Computed values

- LaThN2I (I4mm): Slack's formula on r2SCAN+rVV10's elastic constants Slack-model lattice thermal conductivity κL at room temperature 3.2 W/(m K)